First-principles data

When Fe2PtMnNi4 (P4/mmm, no. 123) is calculated with GGA-PBEsol (remark: doubtful), the magnetocrystalline anisotropy (positive for an easy axis) is -0.397 meV/atom and the magnetocrystalline anisotropy per volume (positive for an easy axis) is -5.538 MJ/m³.
We ran GGA-PBEsol on YCrPt6 (P4/mmm) (remark: doubtful) and found that its magnetocrystalline anisotropy (positive for an easy axis) is 0.133 meV/atom and its magnetocrystalline anisotropy per volume (positive for an easy axis) is 1.363 MJ/m³.